Calculated properties

Zr4TiTe8 (R-3m) / r²SCAN+rVV10 / field gradient Vzz (Ti) 1.76 ×10²¹ V/m² / field gradient's asymmetry (Ti) 0.00 / quadrupole coupling size (Ti) 10.5 MHz / highest NQR line (Ti) 2.26 MHz
orthorhombic ThCo₂SiC (Cmcm) / r2SCAN / field gradient Vzz (Th) -22.4 ×10²¹ V/m² / field gradient's asymmetry (Th) 0.13 / quadrupole coupling size (Th) 1682 MHz / highest NQR line (Th) 503 MHz / field gradient Vzz (Co) 2.83 ×10²¹ V/m² / field gradient's asymmetry (Co) 0.17
YCoRu2C (P4/mmm) / r2SCAN / field gradient Vzz (Ru) 6.55 ×10²¹ V/m² / field gradient's asymmetry (Ru) 0.78 / quadrupole coupling size (Ru) 72.9 MHz / highest NQR line (Ru) 20.0 MHz / field gradient Vzz (C) 0.60 ×10²¹ V/m² / field gradient's asymmetry (C) 0.00
hexagonal ZrPdAl (P6₃/mmc) / r2SCAN / field gradient Vzz (Zr) 3.23 ×10²¹ V/m² / field gradient's asymmetry (Zr) 0.00 / quadrupole coupling size (Zr) 13.7 MHz / highest NQR line (Zr) 4.12 MHz / field gradient Vzz (Pd) 6.93 ×10²¹ V/m² / field gradient's asymmetry (Pd) 0.00
LiSn2Br6 (Pnnm) / r²SCAN+rVV10 / field gradient Vzz (Li) -0.02 ×10²¹ V/m² / field gradient Vzz (Sn) -2.01 ×10²¹ V/m² / field gradient's asymmetry (Sn) 0.88
orthorhombic RbLiHfSe₃ (Cmcm) / r²SCAN+rVV10 / field gradient Vzz (Rb) 3.54 ×10²¹ V/m² / field gradient's asymmetry (Rb) 0.18 / quadrupole coupling size (Rb) 11.4 MHz / highest NQR line (Rb) 5.74 MHz / field gradient Vzz (Li) -0.021 ×10²¹ V/m² / field gradient's asymmetry (Li) 0.47
monoclinic HfZr₄Ru (C2/m) / r2SCAN / field gradient Vzz (Hf) -6.96 ×10²¹ V/m² / field gradient's asymmetry (Hf) 0.80 / quadrupole coupling size (Hf) 567 MHz / highest NQR line (Hf) 113 MHz / field gradient Vzz (Ru) 6.14 ×10²¹ V/m² / field gradient's asymmetry (Ru) 0.08
monoclinic RbCaSnCl₅ (C2/c) / r²SCAN+rVV10 / field gradient Vzz (Rb) 3.30 ×10²¹ V/m² / field gradient's asymmetry (Rb) 0.58 / quadrupole coupling size (Rb) 10.6 MHz / highest NQR line (Rb) 5.61 MHz / field gradient Vzz (Ca) 1.64 ×10²¹ V/m² / field gradient's asymmetry (Ca) 0.83
tetragonal MnRu₂Ir₅ (I4/mmm) / r2SCAN / field gradient Vzz (Mn) -0.69 ×10²¹ V/m² / field gradient's asymmetry (Mn) 0.00 / quadrupole coupling size (Mn) 5.52 MHz / highest NQR line (Mn) 1.66 MHz / field gradient Vzz (Ru) -0.92 ×10²¹ V/m² / field gradient's asymmetry (Ru) 0.00
orthorhombic NbCo₆Al₅ (Cmmm) / r2SCAN / field gradient Vzz (Nb) 0.84 ×10²¹ V/m² / field gradient's asymmetry (Nb) 0.57 / quadrupole coupling size (Nb) 6.47 MHz / highest NQR line (Nb) 1.05 MHz
K2Sn(OH)6 (R-3) / r2SCAN / field gradient Vzz (O) 10.7 ×10²¹ V/m² / field gradient's asymmetry (O) 0.83 / quadrupole coupling size (O) 6.65 MHz / highest NQR line (O) 1.81 MHz / field gradient Vzz (H) 3.64 ×10²¹ V/m² / field gradient's asymmetry (H) 0.04
trigonal Pt₆CuZn₁₀ (P-31m) / r2SCAN / field gradient Vzz (Cu) 2.88 ×10²¹ V/m² / field gradient's asymmetry (Cu) 0.00 / quadrupole coupling size (Cu) 15.3 MHz / highest NQR line (Cu) 7.67 MHz